- tetragonal Nb$_2$PtNi (I4/mmm): r2SCAN+rVV10 unit cell volume (Z = 2) 120.2 Å³
- beta-ruthenium tetraphosphide: r2SCANh unit cell volume 232.2 Å³, number of formula units Z 3
- triclinic Ba$_6$Al$_4$(B$_6$O$_{13}$)(B$_6$O$_{14}$)(BO$_3$)$_2$ (P$\bar{1}$): PBE0 cell volume (114 atoms) 1439 Å³
- cubic potassium hexabromorhenate: GGA-PBE (remark: not the ground state) cell volume 1207 Å³, number of atoms in the cell 36, volume per atom 33.52 Å³
- monoclinic CdSr$_2$O$_3$ (C2/c): MACE-MPA-0 (machine-learned potential) unit cell volume (Z = 4) 387.1 Å³
- HfIrSi2 (Pmn21): PET-OMat-S (machine-learned potential) unit-cell volume (Z = 2) 122.4 Å³
- orthorhombic PtPdAgMg (Pmmm): SCAN unit cell volume (4 atoms) 61.61 Å³
- trigonal HfW$_2$S$_2$Se$_4$ (P3m1): rVV10 cell volume 195.9 Å³, number of formula units Z 1
- tetragonal NaAgGa$_2$Te$_4$ (I$\bar{4}$2m): GGA-PBEsol volume of the unit cell (16 atoms) 504.2 Å³, volume per atom 31.51 Å³
- monoclinic CdZnCl$_4$ (C2/m): PBE+D3(BJ) unit cell volume 554.8 Å³, number of formula units Z 4
- tetragonal Sr$_3$Fe$_2$O$_4$I$_2$ (I4/mmm): r²SCAN unit-cell volume 442.7 Å³, number of formula units Z 2, volume per atom 20.12 Å³
- rhombohedral AuBi$_2$Sb (R$\bar{3}$m): r²SCAN unit cell volume (hexagonal axes, 12 atoms) 341.9 Å³, volume per atom 28.49 Å³
- monoclinic Cd$_2$ZnO$_2$Cl$_2$ (C2/m): r²SCAN unit cell volume 245.7 Å³, number of atoms in the cell 14
- kotulskite (palladium monotelluride): PET-OMAD-S (machine-learned potential) cell volume V (4 atoms) 84.55 Å³, volume per atom 21.14 Å³
- orthorhombic Mn$_3$Ga$_2$Al (Cmmm): r²SCAN volume of the conventional unit cell (12 atoms) 168.4 Å³, volume per atom 14.03 Å³
- orthorhombic Ca$_2$NiZn$_2$ (Immm): PET-OMat-S (machine-learned potential) cell volume V (10 atoms) 215.9 Å³